DFT results

Heusler Pd2MnAl (Fm-3m) by r²SCAN => energy above hull (E_hull) 17 meV/atom, atomisation energy per atom 4.47 eV/atom, DOS at EF 0.41 per eV per atom, γ_band 3.88 mJ/(mol K²), volumetric mass density 8.41 g/cm3
Ca6CuGa5 (#65) by r²SCAN => energy above hull (E_hull) 80 meV/atom, atomisation energy per atom 2.95 eV/atom, DOS at EF 0.56 per eV per atom, γ_band 16.0 mJ/(mol K²), volumetric mass density 3.77 g/cm3